[PBEsol] Ag4 B1 Cl1 N2 [P4/mmm, no. 123]: unit cell volume = 123.8 Å³, number of atoms in the cell = 8, volume per atom = 15.48 Å³
[PET-OMAD-S (machine-learned potential)] CaLa2Zr [P-3m1]: unit cell volume = 128.3 Å³, number of formula units Z = 1, volume per atom = 32.09 Å³
[r2SCAN] Pb3 S3 Sn1 Te1 [Amm2, no. 38]: unit cell volume (16 atoms) = 453.5 Å³
[PBEsol] As1 Ni10 P1 V2 [I4/mmm, no. 139]: unit cell volume = 322.4 Å³, number of formula units Z = 2
[LDA] Al2 S1 Se1 Te1 [Cc, no. 9]: unit cell volume = 500.1 Å³, number of formula units Z = 4, volume per atom = 25.01 Å³
[PET-OMAD-S+D3(BJ) (machine-learned potential)] Al2 Ga1 N1 P2 [Imm2, no. 44]: unit cell volume = 195.4 Å³, number of atoms in the cell = 12
[SevenNet-l3i5 (machine-learned potential)] Ge1 N2 O1 Si1 [Cc, no. 9]: unit cell volume (20 atoms) = 262.5 Å³
[PBEsol] Ga1 Ge1 Li2 [P3̄m1, no. 164]: unit cell volume (Z = 2) = 130.2 Å³
[r2SCAN] Ag1 As2 Cs1 Ge1 Pt9 [Amm2, no. 38]: unit cell volume = 529.5 Å³, number of atoms in the cell = 28
[r2SCAN+rVV10] C28H32Cl2MnN8O2 [P-1]: unit cell volume = 708.8 Å³, number of formula units Z = 1, volume per atom = 9.710 Å³
[r2SCAN] Zn15Hf16OsO48 [R3]: unit cell volume (hexagonal axes, Z = 3) = 2774 Å³
[HSE06] Se3 Te1 [R3̄c, no. 167]: unit cell volume (hexagonal axes, Z = 6) = 580.8 Å³